Calculated properties

1. CsKSn2Sb2 [P3m1]: HSE06 hybrid DFT calculated smallest direct gap 0.67 eV, bandgap calculated with spin–orbit coupling (SOC) 0.52 eV, calculated direct band gap with SOC 0.59 eV
2. Rb2TiI4F2 [C2/m, #12]: r2SCAN+rVV10 EFG tensor eigenvalue V_zz for F 2.10 ×10²¹ V/m², EFG asymmetry (F) 0.05
3. hexagonal Li3Sb, under biaxial strain of +2.4% in the (0001) plane: DFT (PBEsol) (remark: without LO-TO splitting) highest Γ-point phonon frequency 424 cm-1
4. C5H5BrCuN3O2 [P21/c]: r2SCAN+rVV10 energy above the hull (EAH) 346 meV/atom, cohesive energy per atom 4.62 eV atom⁻¹, D_calc 2.51 g/cc
5. CuBiO2 [C2/m], (010) surface, 3.6 Å film: HSE06 hybrid DFT valence band maximum below the vacuum level 5.55 eV
6. Pd5CuGa6(010) slab [Cmmm, #65], t_film = 13.0 Å: r2SCAN+D3(BJ) surface energy per unit area 1.24 J m-2
7. Mn11Pd21 [P4/mmm, #123], at a temperature of 600 K: r2SCAN meta-GGA 100 × F_cubic/F_harmonic at classical thermal displacements 26, percentage of the inverse lifetime of heat-carrying phonons due to four-phonon collisions 12
8. TlRhF4 [C2/c]: r2SCAN meta-GGA average Bader volume of Tl 26.3 Å³, average Bader volume of Rh 12.0 Å³, average Bader volume of F 12.7 Å³